| Compound | Space group | System | Method | Remark | Result |
|---|---|---|---|---|---|
| manganese vanadium sulfide (Mn₃VS₄) | Pm3̄m, No. 221 | temperature: 300 | Boltzmann equation in r2SCAN+rVV10 | without scattering by spins | mean lattice thermal conductivity in r2SCAN with dispersion forces at 300 K 9.4 W/(m K); lattice thermal conductivity in its worst direction at 300 K by the Boltzmann equation in r2SCAN 9.39 W/(m K); ratio of the best direction's lattice thermal conductivity to the worst's at 300 K by the Boltzmann equation in r2SCAN 1.00 |
| ZnInGeAs3 | C2221 | temperature: 300 | Boltzmann equation in r2SCAN+rVV10 | - | mean lattice thermal conductivity in r2SCAN with dispersion forces at 300 K 12.3 W/(m K); lattice thermal conductivity in its worst direction at 300 K by the Boltzmann equation in r2SCAN 10.47 W/(m K); ratio of the best direction's lattice thermal conductivity to the worst's at 300 K by the Boltzmann equation in r2SCAN 1.27; mean width of the phonons, as a share of their frequency, at 300 K by the Boltzmann equation in r2SCAN 0.90 %; share of the lattice thermal conductivity that is tunnelling between modes at 300 K by the Boltzmann equation in r2SCAN 1.00 % |
| CsRbCdSnTe₄ | Fdd2, No. 43 | temperature: 300 | Boltzmann equation in r2SCAN+rVV10 | - | mean lattice thermal conductivity in r2SCAN with dispersion forces at 300 K 0.27 W/(m K); lattice thermal conductivity in its worst direction at 300 K by the Boltzmann equation in r2SCAN 0.20 W/(m K); ratio of the best direction's lattice thermal conductivity to the worst's at 300 K by the Boltzmann equation in r2SCAN 1.93; mean width of the phonons, as a share of their frequency, at 300 K by the Boltzmann equation in r2SCAN 5.97 %; share of the lattice thermal conductivity that is tunnelling between modes at 300 K by the Boltzmann equation in r2SCAN 35.88 % |